Calculated properties

formula; space group; system; functional; remark; result
Fe8Ni; P63/mmc; -; r2SCAN; -; "shear modulus 60 GPa; Young's modulus 161 GPa"
cubic Fr2AgInF6; Fm-3m; -; r2SCAN; -; "electrons per atom (filled shells, Ag 4d) 10; band centre from the valence band top (filled shells, Ag 4d) -0.75 eV; electrons per atom (filled shells, In 5s) 0.5; band centre from the valence band top (filled shells, In 5s) -5.94 eV; electrons per atom (filled shells, In 5p) 0.6; band centre from the valence band top (filled shells, In 5p) -4.69 eV"
La3Cu9Zn2; Immm; -; r2SCAN; -; "permittivity at 633 nm (ε1) -9.4; permittivity at 633 nm (ε2) 17"
monoclinic Na2BeF4; P21/c; -; r2SCAN; without LO-TO splitting; highest zone-center phonon frequency 917 cm⁻¹
triclinic Cd3Hg4STe6; P1; -; HSE06; -; "theoretical widest gap near the Fermi level 0.546 eV; theoretical gap between filled and empty levels 0.546 eV"
Sc3Pd2Ga4; C2/m; -; r2SCAN; -; "absorption of a small sphere in water (400 to 700 nm) 18 μm²/μm³; absorption of a small sphere in water (700 to 1350 nm) 5.2 μm²/μm³"
BaRhSbO6; P312; -; r2SCAN; -; "elastic constant (C11) 197 GPa; elastic constant (C12) 105 GPa; elastic constant (C13) 52.9 GPa; elastic constant (C33) 103 GPa; elastic constant (C44) 32.6 GPa; elastic constant (C15) 15.6 GPa"
orthorhombic Y5Zn2Te2; Cmcm; -; r2SCAN; -; "Curie temperature 108 K; mean field temperature 206 K; Curie Weiss temperature 173 K; magnon bandwidth 328 meV"
amorphous (HfO2)0.817(Ta2O5)0.183; -; -; r²SCAN+rVV10; a learned potential made the glass; "density 9.126 g/cm³; Young's modulus 140.239 GPa; mean coordination of the cations 6.391; mean bond length 2.073 Å; formation energy -3.498 eV/atom"
tetragonal ordered CuSe0.5S0.5; I-42d; -; r2SCAN; -; "interband ε2 (3 eV) 2.0; interband ε2 (5 eV) 1.3"
AgAlSiTe4; I-4; -; r²SCAN+rVV10; -; "rms displacement at 298 K (Ag, c) 0.150 Å; rms displacement at 298 K (Ag, perpendicular to c) 0.148 Å; rms displacement at 298 K (Al, c) 0.113 Å; rms displacement at 298 K (Al, perpendicular to c) 0.122 Å; rms displacement at 298 K (Si, c) 0.105 Å; rms displacement at 298 K (Si, perpendicular to c) 0.107 Å"
Sr5VN5; Pbcm; -; r2SCAN; -; volume 18.1 Å³ per atom
orthorhombic Pd8Si; Cmcm; -; r2SCAN; -; volume 14.7 Å³ per atom
monoclinic MgCoSn3; C2/m; -; r2SCAN; -; "nearest neighbours (Co–Sn) 2.49 Å; nearest neighbours (Mg–Co) 2.60 Å"
CaZn2In; P4/mmm; -; PBEsol; -; theoretical band gap 0.00 eV
K2NaInP2; Ibam; at 300 K; r²SCAN+rVV10; -; "frequency below which heat is carried (50%) 42 cm-1; frequency below which heat is carried (90%) 120 cm-1"
cubic Y3GaN; Pm-3m; neutral nitrogen vacancy; r2SCAN; -; change of the net moment by a vacancy 0.00 μB
monoclinic La3Pt4Cu2; C2/m; -; r2SCAN; -; "mean Bader charge (La) 1.67 e; mean Bader charge (Pt) -1.17 e; mean Bader charge (Cu) -0.16 e"
triclinic RbY(SeO3)Cl2; P-1; -; r2SCAN; -; "elastic constant (C45) -0.7 GPa; elastic constant (C46) 3.3 GPa; elastic constant (C56) -0.7 GPa"
monoclinic ordered GeSe0.5S0.5; P21/m; for T = 300 K; r²SCAN+rVV10; -; "median free path (heat carriers) 24 nm; median speed (heat carriers) 1.8 km/s; median lifetime (heat carriers) 13 ps"
orthorhombic Sr3Mg3In8; Immm; -; r2SCAN; -; "electrons per atom (filled shells, In 5s) 1.3; band centre from the Fermi level (filled shells, In 5s) -5.73 eV; electrons per atom (filled shells, In 5p) 2.6; band centre from the Fermi level (filled shells, In 5p) -2.56 eV"
HfZrO4; Pc; La on Hf's site next to Y on Zr's site, an ordered alloy; HSE06; shallow levels aren't counted; lowest stable charge -2 e
triclinic C16H28N2NiO10S4; P-1; -; r²SCAN+rVV10; -; "energy above hull 133 meV/atom; cohesive energy 4.49 eV/atom; density 1.75 g/cm³"
AuScO; P4/nmm; -; r²SCAN+rVV10; -; volume 15.3 Å³ per atom